Computed values

hexagonal InMnO$_{3}$ (#194) was studied in DFT-PBE, where its cell volume equals 120.4 Å³ and its number of atoms in the cell equals 10. Within DFT-PBEsol, trigonal BiGa$_{2}$O$_{6}$Sc (#147) is found to have a cell volume (30 atoms) of 359.8 Å³.